Calculated properties

crystal, space group, method, unit cell volume (hexagonal axes) [Å³], number of formula units Z
MgBeO2, R-3m, DFT-r2SCAN, 127.0, 3